Simulation summary

compound, space group, system, method, remark, result
tetragonal InKI2, P4/mmm, -, r2SCAN+rVV10, -, electron effective mass in the ab plane 0.22 mₑ; electron effective mass me* along the c direction 0.96 mₑ
RaMnO3, P63/mmc, -, r2SCAN+U, -, calculated band gap Eg 2.81 eV
monoclinic Ge7Si9, Pm, absolute temperature 300 K, r2SCAN, -, frequency below which phonons contribute 50% of κL 51 cm⁻¹; frequency below which phonons contribute 90% of κL 109 cm⁻¹
monoclinic AlLaSe2, Pm, absolute temperature 300 K, r2SCAN, -, phonon frequency below which 50% of the heat is carried for a grain size of 100 nm 74 cm⁻¹; phonon frequency below which 90% of the heat is carried for a grain size of 100 nm 132 cm⁻¹
tetragonal Fe8As, I4/mmm, -, r2SCAN, -, As local moment -0.03 μB
rhombohedral Zn2ScSbO6, R3, "neutral Va(Sb), calculated in a cell of 40 atoms", SCAN0, -, calculated maximum gap around the Fermi energy 1.662 eV; calculated HOMO-LUMO energy gap ΔEHL 1.579 eV; total magnetic moment per cell 5 μB; largest on-site spin moment 0.747 μB
"a-Si60C10N11H19 (at.%, 2.290 g/cc)", -, -, r2SCAN+rVV10, a learned potential made the glass; the alloy has partly unmixed, isochoric specific heat capacity from harmonic phonons at 100 K 0.279 kJ/(kg K); isochoric specific heat capacity from harmonic phonons at 150 K 0.452 kJ/(kg K); isochoric specific heat capacity from harmonic phonons at 200 K 0.593 kJ/(kg K); isochoric specific heat capacity from harmonic phonons at 250 K 0.704 kJ/(kg K); isochoric specific heat capacity from harmonic phonons at 300 K 0.790 kJ/(kg K); isochoric specific heat capacity from harmonic phonons at 400 K 0.910 kJ/(kg K)
triclinic C10H9BrN2O3, P-1, -, r2SCAN+rVV10, -, average Bader charge of C 0.34 e; average Bader charge of H 0.20 e; average Bader charge of O -1.22 e; average Bader charge of N -0.69 e; average Bader charge of Br -0.06 e
cubic SnBa3S4, Pm-3m, -, r2SCAN+rVV10 shifted to the HSE06 gap, -, direct contribution to the absorption coefficient at 589 nm 14 per μm; η_max of an ideal 0.5 μm thick solar cell (direct transitions only) 31.7 %
rhombohedral InZnAsTe, R3m, Va(Te), HSE06, further charges may be stable, (0/+2) CTL above the VBM 0.76 eV; (0/+2) CTL below the CBM 0.26 eV
trigonal HgGeS, P3m1, -, r2SCAN+rVV10, -, electron effective mass in the ab plane 0.16 mₑ; electron effective mass me* along the c direction 0.33 mₑ
tetragonal CuPt2Ti, I4/mmm, -, PBEsol, without LO-TO splitting, highest Γ-point phonon frequency 242 cm⁻¹